Calculated properties

Task: estimate the r2SCAN result for the (001) surface of SrIrIn6 (space group Pmma) (ending in Sr over 2 In).
Answer: E_vac − E_F 3.2 eV

Q: What does r2SCAN give for a LaBa4O5(101) slab (space group I4, No. 79) (terminated by half a plane of O, with Ba, O, Ba and O beneath)?
A: The E_vac − E_F is 2.2 eV.

Q: What does r2SCAN give for the (111) surface of TaV4W (space group F-43m) (ending in Ta over V)?
A: The E_vac − E_F is 4.1 eV.

Q: What does r2SCAN give for the (331) surface of Co2CrAl (space group Fm-3m)?
A: The E_vac − E_F is 4.3 eV.

Task: estimate the r2SCAN result for a Tl5CdY6(010) slab (space group Cmmm, No. 65).
Answer: E_vac − E_F 3.7 eV

Q: What does r2SCAN give for a CdCuPr(11-21) slab (space group P-62m, No. 189) (terminated by 2 Cu, with 2 Pr beneath)?
A: The E_vac − E_F is 3.2 eV.

Task: estimate the LDA result for an Al3La3Si(010) slab (space group Imm2, No. 44) (4.4 Å thin film).
Answer: E_vac − E_F 3.1 eV

Task: estimate the r2SCAN result for a TiYSi(001) slab (space group P4/nmm, No. 129) (Y-terminated, with Si beneath).
Answer: E_vac − E_F 2.8 eV

Task: estimate the r2SCAN+rVV10 result for an In4Mg7Pr3(100) slab (space group C2/m, No. 12).
Answer: E_vac − E_F 3.1 eV

Task: estimate the r2SCAN result for an ordered NiGe0.25Si0.75(001) slab (space group Pm, No. 6) (Ge-terminated, with Ni beneath).
Answer: E_vac − E_F 4.6 eV

Q: What does r2SCAN give for a Pd11Ni3Sb2(10-1) slab (space group C2/m, No. 12)?
A: The E_vac − E_F is 4.7 eV.

Task: estimate the r2SCAN result for the (112) surface of Fe5Al2B (space group I4/mcm).
Answer: E_vac − E_F 4.4 eV

Q: What does r2SCAN give for a PbYb2(10-10) slab (space group P6_3/mmc, No. 194) (terminated by half a plane of Yb, with YbPb beneath)?
A: The E_vac − E_F is 3.1 eV.

Task: estimate the r2SCAN result for a NiYGe(001) slab (space group Pnma, No. 62) (NiGe-terminated, with NiGe beneath).
Answer: E_vac − E_F 4.7 eV

Task: estimate the r2SCAN+rVV10 result for an Au4Sr3Sb2(001) slab (space group C2/m, No. 12) (Au-terminated, with Sr and Sb beneath).
Answer: E_vac − E_F 3.7 eV

Q: What does LDA give for the (111) surface of L12 Fe3Ni (space group Pm-3m) (4.0 Å film)?
A: The E_vac − E_F is 4.8 eV.

Task: estimate the r2SCAN result for an InCa2LiGe2(101) slab (space group Pnma, No. 62) (Li-terminated, with LiGe beneath).
Answer: E_vac − E_F 3.1 eV

Task: estimate the r2SCAN result for a Pd8Fe3(113) slab (space group C2/m, No. 12).
Answer: E_vac − E_F 4.8 eV

Task: estimate the r2SCAN result for the (102) surface of YCu2Sn2 (space group P4/nmm) (ending in Cu over Y).
Answer: E_vac − E_F 4.2 eV

Q: What does PBEsol give for the (111) surface plane of CrB (chromium monoboride) (space group Cmcm, No. 63) (spin-paired calculation)?
A: The E_vac − E_F is 5.1 eV.
When CrB (Cmcm) is measured, the work function is 3.03 eV (298 K).

Q: What does r2SCAN give for an Ir2Ca2Ge(001) slab (space group C2/c, No. 15) (Ge-terminated, with Ca beneath)?
A: The E_vac − E_F is 3.5 eV.

Task: estimate the r2SCAN+rVV10 result for the (103) surface of Li2AgSn2 (space group I41/amd).
Answer: E_vac − E_F 3.8 eV